DFT results

Within r²SCAN+rVV10, trigonal KTlZnCl6 (P312, no. 149) is found to have a calculated minimum vertical gap between the valence and conduction bands of 2.85 eV and a calculated E_g^SOC of 2.80 eV.